Calculated properties

Within r²SCAN+U, Na2LiCoF6 (space group I4/m) is found to have a ΔE(VB1–VB2) of 0.00 eV.
Within DFT-r2SCAN, Zr6RuSb2 (space group P-62m) is found to have a ħω_p (intraband, unscreened) of 3.01 eV, a minimum principal-axis bare plasma energy ħω_p,min of 2.01 eV, a lowest plasmon frequency of 17.19 eV, an absorptance averaged over the solar spectrum in the opaque limit of 44 %, a luminous transmittance of a 10 nm thick film of 24 % and a hyperbolic bandwidth of 0.00 eV.